Calculated properties

| Crystal | Space group | Method | Refractive index at long wavelengths | Electronic permittivity | Refractive index at 589 nm | Birefringence at long wavelengths | Birefringence at 589 nm | Abbe number |
|---|---|---|---|---|---|---|---|---|
| Bi₂ZnF₈ | C2/m, monoclinic | r²SCAN shifted to the HSE06 gap + SOC | 1.66 | 2.77 | 1.70 | 0.027 | 0.026 | 30 |